hexagonal BaPd3Si2 (P6/mmm)
functional: DFT-r2SCAN
reflectance at 450 nm: 35 %
reflectance at 550 nm: 48 %
reflectance at 633 nm: 51 %
reflectance at 650 nm: 51 %

rhombohedral ordered ZnTe0.2Se0.8 (R3m), valence-band holes
functional: HSE06 + spin-orbit coupling
Seebeck coefficient α for a doping density of 1e+18/cm³ at 300 K: 395 uV/K
Seebeck coefficient α for a doping density of 1e+19/cm³ at 300 K: 198 uV/K
Seebeck coefficient α for a doping density of 1e+20/cm³ at 300 K: 39 uV/K

monoclinic Li2ScBr5 (Cm)
functional: r2SCAN+rVV10
convex hull distance ΔE_hull: 115 meV/atom
atomisation energy per atom: 3.59 eV atom⁻¹
crystal density: 2.89 g/cc

monoclinic Ca2CuF8 (0 1 0) surface (C2/m), top layer 2 F, then Ca2CuF4, from the bulk band edges
functional: DFT-r2SCAN
E_vac − E_VBM: 8.9 eV

monoclinic Sr2YAgSe4 (P2/m)
functional: r2SCAN+rVV10
C11: 96.1 GPa
C12: 33.5 GPa
C13: 40.9 GPa
C22: 98.4 GPa
C23: 39.7 GPa
C33: 83.2 GPa

laitakarite (Bi4Se3) (R-3m), -1.5% uniaxial strain along [1-100]
functional: SCAN+rVV10
strain energy: 0.841 meV/atom
stress along the uniaxial loading direction (positive for tension): -0.759 GPa

orthorhombic Mo3MnB4 (Pmm2)
functional: r2SCAN + spin-orbit coupling
MAE per unit volume: 0.30 MJ/m³
magneto-crystalline anisotropy energy E_MCA: 0.15 meV per magnetic atom
μ₀H_a: 1.9 T
magnetic hardness parameter κ: 1.52
theoretical maximum energy product: 33 kJ/m³
spin part of the magnetisation: 0.40 T

Tl2Te3O7 (P-1)
functional: DFT-HSE06
calculated direct gap Eg^dir: 3.77 eV

tetragonal NaAg2EuF8 (I422)
functional: DFT-HSE06
calculated direct gap Eg^dir: 3.47 eV

monoclinic Cu2Mg3(PO4)3 (C2/c)
functional: DFT-HSE06
calculated direct gap Eg^dir: 2.40 eV

trigonal BaTaVO6 (P3)
functional: DFT-HSE06
ε∞: 3.94
n: 1.98
linear birefringence: 0.321
below-gap reflectance: 0.109
αe: 15.7 Å³ per formula unit

Ba3Pb3Ti5GeO18 (Cm)
functional: DFT-r2SCAN
net magnetization: 0.0 Bohr magnetons per atom